| Compound | Symmetry | Theory | Remark | Result |
|---|---|---|---|---|
| orthorhombic Sc2Rh3Pt3 | Pmmm | r²SCAN | - | energy above the hull (EAH) 0.0 meV atom⁻¹; cohesive energy of the solid 6.08 eV per atom; density of states at the Fermi level 0.72 per eV per atom; band value of the electronic specific heat coefficient 13.60 mJ/(mol K²); density 13.4 g/cm^3; ΔHf (incl. SOC) -0.895 eV per atom |
| CaSn2Se4 | Cmcm | r²SCAN+rVV10 | - | energy above the hull (EAH) 84 meV atom⁻¹; cohesive energy of the solid 3.76 eV per atom; density of states at the Fermi level 0.25 per eV per atom; band value of the electronic specific heat coefficient 4.20 mJ/(mol K²); density 5.43 g/cm^3; ΔHf (incl. SOC) -0.905 eV per atom |
| tetragonal Hf4CoGa | I422 | r²SCAN | - | energy above the hull (EAH) 92 meV atom⁻¹; cohesive energy of the solid 5.78 eV per atom; density of states at the Fermi level 0.73 per eV per atom; band value of the electronic specific heat coefficient 10.38 mJ/(mol K²); density 12.48 g/cm^3; ΔHf (incl. SOC) -0.283 eV per atom |
| cubic ordered InSb0.75As0.25 | P-43m | r²SCAN+rVV10 | - | energy above the hull (EAH) 15 meV atom⁻¹; cohesive energy of the solid 2.98 eV per atom; density of states at the Fermi level 0.002 per eV per atom; band value of the electronic specific heat coefficient 0.008 mJ/(mol K²); density 5.66 g/cm^3; ΔHf (incl. SOC) -0.228 eV per atom |
| tetragonal SrPt2CuAl | I-4m2 | r²SCAN | - | energy above the hull (EAH) 94 meV atom⁻¹; cohesive energy of the solid 4.88 eV per atom; density of states at the Fermi level 0.42 per eV per atom; band value of the electronic specific heat coefficient 5.00 mJ/(mol K²); density 9.84 g/cm^3; ΔHf (incl. SOC) -0.721 eV per atom |
| tetragonal ErPt2Si2 | P4/nmm | r²SCAN | 4f levels left out | energy above the hull (EAH) 0.0 meV atom⁻¹; density of states at the Fermi level 0.43 per eV per atom; band value of the electronic specific heat coefficient 5.10 mJ/(mol K²); density 12.05 g/cm^3; ΔHf (incl. SOC) -1.121 eV per atom |
| Sr8NiRh2 | P-1 | r²SCAN | - | energy above the hull (EAH) 101 meV atom⁻¹; cohesive energy of the solid 2.78 eV per atom; density of states at the Fermi level 0.58 per eV per atom; band value of the electronic specific heat coefficient 15.2 mJ/(mol K²); density 3.70 g/cm^3 |
| MgIr3 | Imm2 | r²SCAN | - | energy above the hull (EAH) 0.0 meV atom⁻¹; cohesive energy of the solid 6.05 eV per atom; density of states at the Fermi level 0.43 per eV per atom; band value of the electronic specific heat coefficient 4.04 mJ/(mol K²); density 17.34 g/cm^3; ΔHf (incl. SOC) -0.274 eV per atom |
| rhombohedral La2Ni16Zn | R3m | r²SCAN | - | energy above the hull (EAH) 24 meV atom⁻¹; cohesive energy of the solid 4.56 eV per atom; density of states at the Fermi level 1.03 per eV per atom; band value of the electronic specific heat coefficient 46.0 mJ/(mol K²); density 8.72 g/cm^3 |
| monoclinic FeNi4Pt3 | C2/m | r²SCAN | - | energy above the hull (EAH) 80 meV atom⁻¹; cohesive energy of the solid 5.16 eV per atom; density of states at the Fermi level 0.71 per eV per atom; band value of the electronic specific heat coefficient 13.36 mJ/(mol K²); density 14.13 g/cm^3; ΔHf (incl. SOC) -0.112 eV per atom |
| monoclinic La4IrO7 | C2/m | r²SCAN | - | energy above the hull (EAH) 60 meV atom⁻¹; cohesive energy of the solid 6.71 eV per atom; density of states at the Fermi level 0.17 per eV per atom; band value of the electronic specific heat coefficient 4.8 mJ/(mol K²); density 7.66 g/cm^3; ΔHf (incl. SOC) -3.149 eV per atom |
| hexagonal Y2Ni3Ga6 | P-62m | r²SCAN | - | energy above the hull (EAH) 88 meV atom⁻¹; cohesive energy of the solid 4.11 eV per atom; density of states at the Fermi level 0.50 per eV per atom; band value of the electronic specific heat coefficient 12.9 mJ/(mol K²); density 6.87 g/cm^3 |
| tetragonal DyNi9In2 | P4/mbm | r²SCAN | - | energy above the hull (EAH) 8 meV atom⁻¹; density of states at the Fermi level 0.77 per eV per atom; band value of the electronic specific heat coefficient 21.7 mJ/(mol K²); density 9.54 g/cm^3; net magnetic moment excluding 4f moments 0.00 μB per formula unit |
| Y6Pd2Al | Immm | r²SCAN | - | energy above the hull (EAH) 4 meV atom⁻¹; cohesive energy of the solid 4.59 eV per atom; density of states at the Fermi level 0.72 per eV per atom; band value of the electronic specific heat coefficient 15.30 mJ/(mol K²); density 5.39 g/cm^3 |
| tetragonal Zr5AuIn4 | P4/mmm | r²SCAN | - | energy above the hull (EAH) 7 meV atom⁻¹; cohesive energy of the solid 4.61 eV per atom; density of states at the Fermi level 0.55 per eV per atom; band value of the electronic specific heat coefficient 12.9 mJ/(mol K²); density 8.62 g/cm^3; ΔHf (incl. SOC) -0.472 eV per atom |
| trigonal Ag4Ga2Al3 | P3m1 | r²SCAN | - | energy above the hull (EAH) 77 meV atom⁻¹; cohesive energy of the solid 3.06 eV per atom; density of states at the Fermi level 0.31 per eV per atom; band value of the electronic specific heat coefficient 6.57 mJ/(mol K²); density 7.10 g/cm^3 |